Simulation summary

1. Bi1 La1 O3 (R-3, rhombohedral), n-type carriers: HSE06 with spin–orbit coupling highest power factor over relaxation time (300 K) 11 ×10¹⁰ W/(m K² s), highest power factor over relaxation time (600 K) 25 ×10¹⁰ W/(m K² s), highest power factor over relaxation time (900 K) 35 ×10¹⁰ W/(m K² s)